At the EAM (force field) level, MoAu₃ [Fm3̄m] (remark: not the ground state; doubtful: the cell and its end members may not have kept one structure) shows an energy of mixing from Mo and Au in the Im-3m structure of 178.4 meV/atom.